crystal, space group, method, remark, net moment per formula unit [μB]
MnCdAl2, I4/mmm, HSE12s, -, 0.00
LiPO3 (lithium metaphosphate), I-42d, DFT-HSE06, -, 0.00
BiVO3, Cc, PBE+U, the magnetic order is undecided, 2.0
Pt3Ga2Si4, P-3m1, DFT-r2SCAN, -, 0.00
MgMnP2O7, C2, r²SCAN+U, -, 0.00
ZrFe2BC, Cmcm, DFT-r2SCAN, -, 0.00
Co6SiGe, Fm-3m, WC, another spin order may be lower, 5.67
double perovskite Ca2FeReO6, -, DFT (LDA), doubtful, 3.04
La2MnAlSe6, Fm-3m, revTPSS, another spin order may be lower, 4.00
KLi2As, Pmmn, DFT-HSE06, -, 0.00
CaAuGa, Pnma, DFT-PBE, -, 0.00
TlAuS2, P4/mbm, DFT-HSE06, -, 0.00
SrZr(BO3)2, R-3, DFT-r2SCAN, -, 0.00
Zr4Ni2N, Fd-3m, DFT-PBEsol, -, 0.00
SrAc2Te7, Cmmm, r²SCAN+rVV10, -, 0.00
hexagonal lithium iodate, -, DFT-r2SCAN, -, 0.00